Computed values

compound, space group, method, magnetic moment per formula unit [μB]
ScAlGe, Cmcm, DFT-PBE, 0.00